We ran r2SCAN, at 300 K with vibrations on B2CNi2Y [I4/mmm, no. 139] and found that its cell volume V (Z = 2) is 130.3 Å³.